- tetragonal TiO [I4/mmm]: harmonic phonons (r2SCAN+U, with PBEsol+U's Born charges) C_V at 298 K (harmonic, r²SCAN+U) 40.6 J/(mol K), harmonic C_V per unit volume at 298 K from r2SCAN with a Hubbard U correction 3.17 MJ/(m³·K); vs lab value: TiO (α): heat capacity = 9.55 cal/(mol K) (298 K)